Simulation summary

formula & space group & system & functional & remark & result \\
\hline
rhombohedral PtCoPb₂O₆ & R3̄ & - & PBEsol & - & density of states within about 0.2 eV of the Fermi level 0.547 states/eV per atom; spin polarisation near the Fermi level -8.39 %; largest spin moment on one atom 0.356 μB \\
orthorhombic BaMn₂O₄(O₂)₂ & Fddd & - & r2SCAN & - & electrons per atom (filled shells, Ba 5p) 5.9; band centre from the valence band top (filled shells, Ba 5p) -10.84 eV; electrons per atom (filled shells, Mn 3d) 4.9; band centre from the valence band top (filled shells, Mn 3d) -2.87 eV; electrons per atom (filled shells, O 2p) 4.5; band centre from the valence band top (filled shells, O 2p) -3.43 eV \\
monoclinic C₁₀H₈As₃O₆Ta & C2 & - & HSE06+D3 & - & calculated band gap 2.7 eV \\
film of perovskite GdScO₃(001) on rhombohedral Ba₂NF(101̄4) & - & - & r²SCAN+rVV10 & - & work of separation 0.908 J/m²; shortest distance across 2.30 Å; interface dipole 1.74 eV \\
I4mm BaSrTi2O6(100) [perovskite (110)] on F-43m LiZnP(110) & - & - & r²SCAN+rVV10 & - & work of separation 1.18 J/m²; shortest distance across 1.92 Å; interface dipole -0.939 eV \\
rhombohedral RhCo₂NiAl₄ & R3̄m & Pb_Al defect (8-fold site), Pb doping level: 25% & HSE06 & - & density of states within about 0.4 eV of the Fermi level 0.215 states/eV per atom; spin polarisation near the Fermi level 17.52 %; net spin moment of the cell 3.065 μB; largest spin moment on one atom 1.702 μB \\
Nb3Sb2Te5 & I-43m & Sb vacancy & HSE06 & - & transition level above valence band (+1/0) 0.47 eV; transition level below conduction band (+1/0) 0.78 eV \\
tetragonal Al₂CS & I4̄2d & Mg_Al defect & r²SCAN with HSE06 band edges & further charges may be stable & emission width at 300 K (electron capture at charge 0) 0.32 eV \\
cubic K₂NiBr₆ & Fm3̄m & - & r²SCAN+U+rVV10 & - & volume 28 Å³/atom \\
rhombohedral Ba₃Sb₂O₈ & R3̄m & - & r2SCAN & - & mean Bader charge (Ba) 1.65 e; mean Bader charge (Sb) 2.78 e; mean Bader charge (O) -1.31 e \\
monoclinic Sc₄AsTe₃Se & Cm & - & HSE06 & - & volume 25 Å³/atom \\
hexagonal La₅Sn₃O & P6₃/mcm & - & r2SCAN & - & states at Fermi level with spin-orbit coupling 0.47 per eV per atom \\
tetragonal HoIrSi₃ & I4mm & - & HSE06 & - & undoped Seebeck coefficient (a, 300 K) 1 μV/K; undoped Seebeck coefficient (a, 600 K) 2 μV/K; undoped Seebeck coefficient (a, 900 K) 1 μV/K; undoped Seebeck coefficient (c, 300 K) 2 μV/K; undoped Seebeck coefficient (c, 600 K) 5 μV/K; undoped Seebeck coefficient (c, 900 K) 8 μV/K \\
film of orthorhombic HfTe₅(010) on body-centered tetragonal In(101) & - & - & r²SCAN+rVV10 & - & work of separation 0.317 J/m²; shortest distance across 3.22 Å; contact potential 0.396 eV \\
monoclinic LiScP₂O₇ & P2₁ & at 300 kelvin & r2SCAN & - & cubic forces at classical thermal displacements percent of harmonic 13; four phonon percent of heat carrying phonons scattering 21; tunnelling percent of conductivity 11 \\
BaAgGa11 & C2/m & - & r2SCAN & - & electrons per atom (filled shells, Ga 4p) 2.0; band centre from the Fermi level (filled shells, Ga 4p) -3.99 eV \\
rhombohedral Ag₆ClF₇ & R3 & - & r2SCAN & - & nearest neighbours (Ag–F) 2.19 Å; nearest neighbours (Ag–Cl) 2.56 Å \\
RhTeI & P21/m & - & r²SCAN+rVV10 & - & energy above hull 7 meV/atom; cohesive energy 3.68 eV/atom; density 7.11 g/cm³; formation energy with spin-orbit coupling -0.405 eV/atom \\
monoclinic Se₂S & C2 & - & HSE06 & - & calculated band gap 2.0 eV \\
trigonal MgCdHgTe₃ & P3m1 & - & PBEsol+D3 & - & hole mass (harmonic mean over directions) 0.133 m_e \\
hexagonal AcAt₃ & P6₃/m & (0001) face, film thickness 12.3 Å & HSE06 & - & surface electron affinity 3.0 eV \\
tetragonal V₃Cr₂ & I4/mmm & - & r2SCAN & - & mean Bader charge (V) 0.33 e; mean Bader charge (Cr) -0.50 e \\
triclinic AmCl₄ & P1̄ & - & r²SCAN+rVV10 shifted to the HSE06 gap & - & refractive index at 589 nm (at 6° from b) 1.80; refractive index at 589 nm (nearly perpendicular to the ab plane) 1.89; refractive index at 589 nm (at 24° from a) 2.20 \\
trigonal Ba₂ZnF₆ & P3̄m1 & uniaxial strain ∥ [0001]: -1.5% & HSE06+BSE & - & binding energy of the lowest direct exciton 1.749 eV; refractive index at 589 nm with excitons 1.658 \\